Computed values

According to SevenNet-l3i5 (machine-learned potential), Ca₂CdPBi (Cmc2₁) (remark: doubtful: it relaxed to a cell whose proportions differ from the given one's by over 8%) has a cell volume (Z = 4) of 548.4 Å³ and a volume per atom of 27.42 Å³.
According to r²SCAN+rVV10, CaLa₃N (Pm3̄m) has a cell volume of 146.4 Å³, a number of atoms in the cell of 5 and a volume per atom of 29.29 Å³.
According to DFT (r2SCAN), double perovskite barium indium niobate has a cell volume of 573.2 Å³ and a number of formula units Z of 4.
According to DFT (r2SCAN), NaSb3O8 (P21/c) has a cell volume of 285.4 Å³, a number of formula units Z of 2 and a volume per atom of 11.89 Å³.